Simulation summary

Sr₂Ga₂Ge (space group No. 12), (010) facet, t_film = 8.4 Å by optPBE-vdW (remark: doubtful: it includes the strain energy of another functional's geometry) → specific surface energy 0.7 J/m2
Ra₂Ba₃AuSb₃ (space group No. 193), (303̄4) facet by r2SCAN → specific surface energy 0.5 J/m2
Sc₄RuAg₃ (space group No. 123), (110) facet, t_film = 4.6 Å by PET-MAD-S 1.6 (machine-learned potential) → specific surface energy 1.4 J/m2
VMo (space group No. 227), (110) facet, t_film = 10.8 Å by HSE06 (remark: doubtful: it includes the strain energy of another functional's geometry) → specific surface energy 3.1 J/m2
Zr₂TiGa₂ (space group No. 127), (100) facet, t_film = 3.5 Å by PET-OMat-S (machine-learned potential) → specific surface energy 1.9 J/m2
MgLaCuGa₂ (space group No. 119), (100) facet, t_film = 8.5 Å by r2SCAN+SOC (remark: doubtful: it includes the strain energy of another functional's geometry) → specific surface energy 1.2 J/m2
ZrPb2 (space group P6222), (21-31) surface by r2SCAN → specific surface energy 0.9 J/m2
Cs₂Cd₃S₄ (space group No. 72), (123) facet by r2SCAN+rVV10 → specific surface energy 0.4 J/m2